Calculated properties

Calculations on ZrNb$_2$WC$_4$ (C2/m, #12) with r2SCAN+D3(BJ)+SOC yield a cell volume (16 atoms) of 180.2 Å³ and a volume per atom of 11.26 Å³.
Calculations on Ba$_3$CoV$_2$O$_9$ (P-3m1, #164) with DFT (r2SCAN) yield a cell volume of 187.2 Å³ and a number of atoms in the cell of 15.
With DFT-PBEsol, we obtain for CdAs (Pbca, #61) a cell volume of 371.3 Å³, a number of atoms in the cell of 16 and a volume per atom of 23.21 Å³.
Calculations on tin(IV) oxide (P6$_2$22, #180) with PET-OMAD-S+D3(BJ) (machine-learned potential) yield a cell volume of 199.2 Å³ and a number of atoms in the cell of 9.
Calculations on CaHgSe$_2$ (R-3m, #166) with DFT (r2SCAN) yield a cell volume (hexagonal axes, Z = 3) of 301.3 Å³ and a volume per atom of 25.11 Å³.
With DFT-PBEsol, we obtain for TaNbAsP (Cm, #8) a cell volume of 260.7 Å³ and a number of formula units Z of 4.
Calculations on NaAlPb$_2$O$_6$ (R3, #146) with DFT (r2SCAN) yield a cell volume (hexagonal axes) of 365.9 Å³, a number of atoms in the cell of 30 and a volume per atom of 12.20 Å³.
With MACE-MPA-0 (machine-learned potential), we obtain for Fe$_3$Rh$_2$ (P4/mmm, #123) a cell volume of 133.5 Å³ and a number of formula units Z of 2.
Calculations on Ag2InSnSb2 (Cm) with DFT (r2SCAN) yield a cell volume (Z = 2) of 286.3 Å³.
Calculations on Ni$_6$Au$_3$Zn$_2$Cu (C2/m, #12) with DFT (r2SCAN) (remark: doubtful) yield a cell volume (Z = 2) of 305.5 Å³.
Calculations on MgHg2PAs (P3m1) with DFT-PBEsol yield a cell volume (5 atoms) of 107.0 Å³.
Calculations on Pb$_3$CaO$_4$ (Cmmm, #65) with WC yield a cell volume (Z = 2) of 266.2 Å³.
Calculations on C$_{14}$H$_{14}$Cl$_2$N$_2$O$_4$Pt (C2/c, #15) with PET-OMat-S+D3(BJ) (machine-learned potential) yield a cell volume of 1596 Å³ and a number of formula units Z of 4.
Calculations on SrLaS2F (P4/nmm) with hybrid DFT (HSE06) yield a cell volume (10 atoms) of 242.9 Å³.
Calculations on WSi (P2$_1$3, #198) with SCAN yield a cell volume of 113.2 Å³ and a number of atoms in the cell of 8.
With DFT-PBEsol, we obtain for Ta$_2$Nb$_2$Pt (Cm, #8) a cell volume (Z = 2) of 170.2 Å³.